NH<sub>4</sub>AgMoSe<sub>4</sub> in P1, #1 | r²SCAN+rVV10 | average electron effective mass: 2.20 mₑ
cubic ScPd<sub>3</sub>(110) deposited on cubic ThO<sub>2</sub>(110), lattice match 2 | r²SCAN+rVV10 with HSE06 band edges (remark: this method failed a lab check: a barrier's change between two metals on one substrate) | electron Schottky barrier: 3.15 eV | hole Schottky barrier: 2.89 eV
SrSiO<sub>3</sub> in P-1, #2, O vacancy defect, Wyckoff site 2i, x = 0.43, y = 0.37, z = 0.4 | DD-RSH-CAM (remark: further charges may be stable) | (2+/0) level relative to the valence band maximum: 4.78 eV | (2+/0) level's depth below the conduction band minimum: 3.78 eV
Hf<sub>2</sub>MnSi<sub>2</sub> in C2/m, #12 | r2SCAN | worst-axis resistivity scaling figure of merit ρ<sub>0</sub> × λ: 48.9 ×10⁻¹⁶ Ω m²
NaCl-type LaS | r2SCAN | electronic DOS in a window of about ±0.2 eV centered on the Fermi energy: 0.563 states/eV per atom | modulus of rigidity (Hill average): 42.39 GPa | Young's modulus E in the Hill approximation: 109.0 GPa | elastic stiffness constant C<sub>11</sub>: 202.2 GPa | elastic stiffness constant C<sub>12</sub>: 25.68 GPa | elastic stiffness constant C<sub>44</sub>: 24.68 GPa
RbCdSbBr3Cl3 in #1 | PBEsol | compression modulus: 13 GPa
CuGa(Te<sub>1−x</sub>S<sub>x</sub>)<sub>2</sub> (x = 0.25) in I-42d, #122, random solid solution | HSE06 | calculated E<sub>g</sub>^SOC: 1.07 eV | calculated band-gap bowing: 2.15 eV | band gap bowing with SOC: 2.05 eV
Fr2NaSbCl6 in Fm-3m | r²SCAN+rVV10 | E<sub>hull</sub>: 0.0 meV per atom | volumetric mass density: 4.31 g/cm^3 | SOC-corrected formation energy: -1.844 eV atom⁻¹